Compound, Space group, Method, Cell volume per atom [Å³/atom]
KThO(AsO4), C2/c, r2SCAN, 17.4
Ti6InGe, P-6m2, PBEsol, 16.5